DFT results

Compound & Space group & experiment & Theory & Result \\
\hline
titanium molybdenum silicide (Ti2Mo3Si3) & Ibam & - & r2SCAN & E above hull 14 meV atom⁻¹; cohesion energy 5.65 eV/atom; total DOS at the Fermi energy 0.55 per eV per atom; band value of the electronic specific heat coefficient 10.32 mJ/(mol K²); ρ_calc 6.70 g/cm^3 \\
Fe3Zn intermetallic & Cmmm & - & PBEsol+DMFT & Sommerfeld coefficient γ 48.80 mJ/(mol K²) \\
rock-salt SnTe & Fm-3m & linear thermal expansion coefficient 21 10⁻⁶/K (cubic, 270 K), heat capacity 12 cal/(mol K) (NaCl type, 300 K), standard entropy 98.7 J/(mol K) (298 K) & PBEsol & direction-averaged CLTE at 300 K 18.67 ×10⁻⁶ K⁻¹; Grüneisen constant γ at 300 K 2.016; heat capacity at constant pressure (300 K) 50.88 J/(mol K); entropy at 298.15 K 100.12 J/(mol K) \\
Pt10CuNi intermetallic & Imm2 & - & PBEsol+DMFT & Sommerfeld coefficient γ 57.10 mJ/(mol K²) \\
rubidium cerium magnesium sulfide (Rb3Ce2MgS6) & C2/m & - & r2SCAN+rVV10 & E above hull 13 meV atom⁻¹; cohesion energy 4.51 eV/atom; total DOS at the Fermi energy 0.88 per eV per atom; band value of the electronic specific heat coefficient 24.8 mJ/(mol K²); ρ_calc 3.82 g/cm^3 \\
ScIrCoSn & F-43m & - & PBEsol+DMFT & Sommerfeld coefficient γ 33.668 mJ/(mol K²) \\
Ti2Mn4Al3 & P-3m1 & - & r2SCAN & E above hull 23 meV atom⁻¹; cohesion energy 3.99 eV/atom; total DOS at the Fermi energy 0.46 per eV per atom; band value of the electronic specific heat coefficient 9.63 mJ/(mol K²); ρ_calc 5.15 g/cm^3 \\
Cu2AgAu2Zn2 intermetallic & C2/m & - & r2SCAN & E above hull 41 meV atom⁻¹; cohesion energy 3.02 eV/atom; total DOS at the Fermi energy 0.23 per eV per atom; band value of the electronic specific heat coefficient 3.85 mJ/(mol K²); ρ_calc 12.19 g/cm^3; heat of formation with spin-orbit effects included -0.108 eV/atom \\